We ran DFT-r2SCAN on InPd<sub>9</sub>Zr<sub>2</sub> (I4mm, no. 107) and found that its reflectance at 450 nm is 61 %, its reflectance at 550 nm is 61 %, its reflectance at 633 nm is 58 % and its reflectance at 650 nm is 57 %.
We ran rVV10 on C2H12F6N6Ti (C2/m) and found that its calculated bandgap is 2.53 eV.